Simulation summary

Compound; Symmetry; Case; Method; Remark; Result
γ-Mg2SiO4; -; silicon self-interstitial (Si(i)); r2SCAN with HSE06 band edges; further charges may be stable; "(4+/2+) transition level above the valence band 3.02 eV; (4+/2+) transition level below the conduction band 3.97 eV; (2+/+) double donor level above the valence band 4.25 eV; (2+/+) double donor level below the conduction band 2.73 eV; (+/0) donor level above the valence band 5.07 eV; (+/0) donor level below the conduction band 1.92 eV"
CoV; Pm-3m; -1.5% uniaxial strain along [111]; LDA; -; "element-resolved orbital moment for the most magnetic element 0.030 μB; E_strain 2.104 meV per atom; stress along the uniaxial loading direction (positive for tension) -3.855 GPa"
In8PdNi3; Pm-3m; -; HSE; -; theoretical E_gap 0.00 eV
W5MoN6; P3m1; -; r²SCAN; -; B0 312 GPa
Sc3RhGaAl2Ge2; Amm2; -; SevenNet-0 (machine-learned potential); -; formation enthalpy -0.85 eV/atom
BiSrS2F; P4/nmm; electron carriers; HSE06 with spin–orbit coupling; -; "Seebeck coefficient at 600 K and a carrier concentration of 1e+18 cm⁻³ -530 uV/K; Seebeck coefficient at 600 K and a carrier concentration of 1e+19 cm⁻³ -345 uV/K; Seebeck coefficient at 600 K and a carrier concentration of 1e+20 cm⁻³ -149 uV/K; Seebeck coefficient at 600 K and a carrier concentration of 1e+21 cm⁻³ -34 uV/K"
Al4Rh5Fe; P4/mmm; -; r²SCAN; -; formation enthalpy -0.98 eV/atom
SnMoNb14; P4/mmm; -; r²SCAN; -; "G 25.9 GPa; Young's modulus 74.2 GPa; Poisson's ratio ν 0.43; density 8.70 g/cm³; bulk modulus 175 GPa; elastic anisotropy (universal index) 3.3"
TiSiC2; P-4m2; at 6 GPa; PBEsol+DMFT; -; "largest long-lived d-shell local moment in the paramagnetic state 0.000 μB; largest equal-time local magnetic moment of any d shell 1.444 μB"
PbSe3; P2_1/m; free holes; HSE06 with spin–orbit coupling; -; "Seebeck coefficient at 900 K and a carrier concentration of 1e+18 cm⁻³ 115 uV/K; Seebeck coefficient at 900 K and a carrier concentration of 1e+19 cm⁻³ 227 uV/K; Seebeck coefficient at 900 K and a carrier concentration of 1e+20 cm⁻³ 269 uV/K; Seebeck coefficient at 900 K and a carrier concentration of 1e+21 cm⁻³ 102 uV/K"
Cu3Ti2; P4/nmm; neutral copper monovacancy (VCu), site 2c at 0.25 0.25 0.46, Cu-rich; r²SCAN; -; defect formation enthalpy ΔHf 1.34 eV
AlGaAg2Sc4; P4/mmm; -; r²SCAN; -; "G 43 GPa; Young's modulus 111 GPa"
Mg4RhIn3; P4/mmm; -; r²SCAN; -; "G 19.9 GPa; Young's modulus 53.6 GPa; Poisson's ratio ν 0.34; density 5.52 g/cm³; bulk modulus 55.5 GPa; elastic anisotropy (universal index) 2.0"
Al3Pd2NiSc3; P-62m; -; r²SCAN; -; bulk resistivity times mean free path along the axis where the product is largest 16.6 ×10⁻¹⁶ Ω m²
Ba2RhIrO6; C2/m; -; r²SCAN; -; θCW 102 K
H3SBr; R3m; +3% uniaxial strain along [1-100]; BEEF-vdW; doubtful: it relaxed to a cell whose proportions differ from the given one's by over 8%; "E_strain 0.651 meV per atom; stress along the uniaxial loading direction (positive for tension) 0.353 GPa"
Pt3Ru3Nb2; Pmmm; -; r²SCAN; -; "absorptive part of the interband relative permittivity at 3 eV 33; absorptive part of the interband relative permittivity at 5 eV 9.3"
CrSiF6; P-1; -; r2SCAN+U; -; theoretical E_gap 2.05 eV
Ti4La3O12; Pnma; -; HSE; -; theoretical minimum direct band gap 0.49 eV
Sc4Y15La; P4/mmm; -; r²SCAN; -; "Y–Sc nearest-neighbor distance 3.50 Å; smallest yttrium–yttrium separation d_min 3.52 Å; La–Y nearest-neighbor distance 3.54 Å"
ZnCs2F5; P4/mmm; -; MACE-MPA-0 (machine-learned potential); -; lowest ω_opt(Γ) (< 0 if imaginary) -57.98 cm-1
SnInLiCl4; P2_1/m; -; r2SCAN+rVV10; -; atomic volume 27.6 Å³/atom
Cr4In2Cu3Se12; C2/m; -; r²SCAN; -; "Cu 3d partial density of states at the Fermi level per eV per Cu atom 0.63; In 5s partial density of states at the Fermi level per eV per In atom 0.006; In 5p partial density of states at the Fermi level per eV per In atom 0.055; Cr 3d partial density of states at the Fermi level per eV per Cr atom 0.25; Se 4p partial density of states at the Fermi level per eV per Se atom 0.63"
RuY3Ge2; Pnma; -; r²SCAN; -; net magnetic moment μ 0.00 Bohr magnetons per atom